Simulation summary

* NaY₂Po₃ (P-3m1, No. 164): isotropic Eliashberg theory in PBEsol isotropic Eliashberg Tc 0.0 K
* YAlI (P-3m1): isotropic Eliashberg theory in PBEsol isotropic Eliashberg Tc 0.0 K
* Ti2Re (P-3m1): isotropic Eliashberg theory in PBEsol isotropic Eliashberg Tc 0.4 K
* Pd₂SbI₂ (R3m, No. 160): isotropic Eliashberg theory in PBEsol isotropic Eliashberg Tc 0.1 K
* Ta₂RuH (I4/mcm, No. 140): isotropic Eliashberg theory in PBEsol isotropic Eliashberg Tc 10.1 K